According to r2SCAN meta-GGA, the Au-Sn compound Au5Sn [C2, No. 5] has a unit cell volume of 220.7 Å³, a number of formula units Z of 2 and a volume per atom of 18.39 Å³. According to mBEEF, CuAu-ordered GaAlAs2 [P-4m2, No. 115] has a conventional cell volume of 90.92 Å³, a number of formula units Z of 1 and a volume per atom of 22.73 Å³. According to DFT-LDA, L11 NiCu has a unit-cell volume (hexagonal axes) of 62.20 Å³, a number of formula units Z of 3 and a volume per atom of 10.37 Å³. At the DFT-LDA level, pyrite-type germanium oxide shows a conventional cell volume of 101.7 Å³ and a number of formula units Z of 4.